DFT results

formula, symmetry, method, remark, magnetic moment per formula unit [μB]
Lu2WMoN6, Pc, r²SCAN+rVV10, -, 0.00
Ca₃Pd₄As₄, Pmmm, r²SCAN, -, 0.00
VMnNi₁₄, P4/mmm, r²SCAN, -, 10.80
Ni₃Ag₂Cu₂, C2/m, LDA, -, 0.00
YWTc2, Fm-3m, r²SCAN+rVV10, -, 0.00
MnIn, P6/mmm, PBEsol+SOC, another spin order may be lower, 3.16
Tl3Cu3Ta2S8, C2, r²SCAN, -, 0.00
MoGaO₃, C2/c, r²SCAN+D3(BJ)-ATM, not the ground state, 3.0
rock-salt europium monotelluride, -, r²SCAN+D3, -, 7.0
Y₃MoN₅, P2₁/c, r²SCAN, -, 0.00
Ta₄C₂N, R3̄m, r²SCAN, -, 0.00
ScTi₄N₅, I4/m, r²SCAN, -, 0.00
Ra₂YBiO₆, Fm3̄m, r²SCAN, -, 0.00
MnGa₂S₂O₂, C2, LDA, not the ground state, 5.00
LuZrTe, P4/nmm, r²SCAN+rVV10, -, 0.00
NdPt₄Hg, F4̄3m, r²SCAN, 4f moments left out, 0.00
LiMn₂Ge₂, I4/mmm, r²SCAN, -, 0.00
La₃IrO, Pnma, r²SCAN, -, 0.00
Ba₄IrPt, R3̄m, r²SCAN, -, 0.00
Hf4Ta2Mo4Pb3, P4/mmm, r²SCAN, -, 0.00
Ti₂MoCo₆Al₃, P4/mmm, r²SCAN, doubtful; another spin order may be lower, 4.58
cubic perovskite SrFeO3, Pm-3m, optB88-vdW, -, 3.46
Mn₂RuGa₃, P4/mmm, optB88-vdW, another spin order may be lower, 5.51
Ni₃MoTe₄, P4̄3m, r²SCAN, -, 1.65
Na₂HgO₂, I4/mmm, r²SCAN+rVV10, -, 0.00
Tl₂PbPu₃O₁₂, C2, r²SCAN, -, 0.00
CoIr, P3̄m1, PBE, other calculations of this phase find no net moment, 1.64
MnSn, P6/mmm, r²SCAN, -, 0.00
Ac₂AgSbSe₅, Pnma, r²SCAN+rVV10, -, 0.00
FeVSe₄, P2₁/m, r²SCAN+rVV10, -, 0.00
Pr₂O₃ (dipraseodymium trioxide), P6₃/mmc, r²SCAN, 4f moments left out, 0.00
ThAsN, I4/mmm, r²SCAN, -, 0.00